Computed values

Formula & Space group & Case & Method & Result \\
\hline
D019 MoIr3 & - & biaxial ε∥ = +2.4%, (11-20) plane & DFT-PBEsol & lowest zone-center optical phonon frequency (negative if imaginary) 96.40 cm^-1 \\
Pd3Zn & Pm-3m & biaxial ε∥ = +1.5%, (001) plane & HSE12 & lowest zone-center optical phonon frequency (negative if imaginary) 121.1 cm^-1 \\
AuRh & P-6m2 & - & DFT-r2SCAN & lowest zone-center optical phonon frequency (negative if imaginary) 78.16 cm^-1 \\
PdNb2S4Se2 & C2/m & +0.5% uniaxial strain along [010] & rVV10 & lowest zone-center optical phonon frequency (negative if imaginary) 72.87 cm^-1 \\
Rb2NaAgTiSe4 & C222 & P = 4 GPa & DFT-PBEsol & lowest zone-center optical phonon frequency (negative if imaginary) 19.59 cm^-1 \\
ordered Mo0.75W0.25O3 & P1 & biaxial ε∥ = +3%, (001) plane & DFT-PBEsol & lowest zone-center optical phonon frequency (negative if imaginary) 32.36 cm^-1; relative permittivity εr (electronic contribution, averaged over directions) 6.099; directionally averaged long-wavelength refractive index 2.470 \\
Al3BN2P2 & Cm & - & DFT-HSE06 & lowest zone-center optical phonon frequency (negative if imaginary) 160.1 cm^-1 \\
MnGaGe & P4/nmm & shear strain of +0.75% between the [110] and [001] directions & DFT-PBEsol & lowest zone-center optical phonon frequency (negative if imaginary) 100.1 cm^-1 \\
AlB4N4P & R3m & - & DFT-r2SCAN & lowest zone-center optical phonon frequency (negative if imaginary) 170.8 cm^-1 \\
BiSeBr & P63mc & +1.5% biaxial strain in the (0001) plane & DFT (LDA) & lowest zone-center optical phonon frequency (negative if imaginary) 22.82 cm^-1 \\
MgLuNO & Pmma & - & DFT-HSE06 & lowest zone-center optical phonon frequency (negative if imaginary) 34.94 cm^-1 \\
ScAgZnAl & F-43m & - & DFT-HSE06 & lowest zone-center optical phonon frequency (negative if imaginary) 120.1 cm^-1 \\
CdY2Ag & P4/mmm & biaxial ε∥ = +2.4%, (001) plane & MACE-MPA-0 (machine-learned potential) & lowest zone-center optical phonon frequency (negative if imaginary) 74.62 cm^-1 \\
ordered Hf0.75Ti0.25Ir & Imm2 & biaxial ε∥ = -1.5%, (100) plane & DFT-r2SCAN & lowest zone-center optical phonon frequency (negative if imaginary) 54.67 cm^-1 \\
In2Al2PSb3 & P-4m2 & - & DFT-HSE06 & lowest zone-center optical phonon frequency (negative if imaginary) 50.10 cm^-1 \\
Ba2BiCl & R-3m & - & DFT-PBEsol & lowest zone-center optical phonon frequency (negative if imaginary) 70.24 cm^-1 \\